Within DFT (r2SCAN), tetragonal Eu2O2Te (I4/mmm) is found to have a net magnetic moment of 12.22 μB per formula unit.
Within DFT (r2SCAN), tetragonal SnTaTi (I4/mmm) is found to have a total spin moment of 0.00 μB per formula unit.